Computed values

[DFT (PBEsol)] β-cristobalite SiO2 [#122], -3% biaxial strain in the (001) plane: bulk modulus B = 26 GPa [expt.: unstrained SiO2 (amorphous, fused silica): bulk modulus = 37 GPa (298 K, adiabatic)]
[PET-OMAD-S (machine-learned potential)] PtAuCu6 [#225]: bulk modulus B = 172 GPa
[DFT (PBEsol)] InBN2 [#115]: bulk modulus B = 220 GPa
[DFT (PBEsol)] NbMo [#129], 2 + 2 superlattice: bulk modulus B = 232 GPa